KEuGeS4 (P21); rVV10; cell volume (Z = 2) 363.7 Å³
Ta2V3Cu (R-3m); DFT (r2SCAN); cell volume (hexagonal axes, 18 atoms) 261.9 Å³; volume per atom 14.55 Å³
BaMgTi2O6 (R3m); DFT (r2SCAN); conventional cell volume (hexagonal axes, Z = 3) 375.9 Å³
Sc4SiSe2S (Pmmm); PET-MAD-S 1.6 (machine-learned potential); cell volume V 158.9 Å³; number of formula units Z 1; volume per atom 19.87 Å³
K3Tl3CoO8 (R-3m); DFT (r2SCAN); unit cell volume (hexagonal axes) 701.1 Å³; number of atoms in the cell 45
Cu3Ag (P-6m2); HISS; volume of the unit cell (Z = 1) 54.73 Å³
ScInAl2N4 (R-3m); DFT-LDA; unit cell volume (hexagonal axes) 236.9 Å³; number of atoms in the cell 24; volume per atom 9.872 Å³
NbCdI4 (C2/m); rVV10; unit-cell volume (12 atoms) 416.8 Å³; volume per atom 34.73 Å³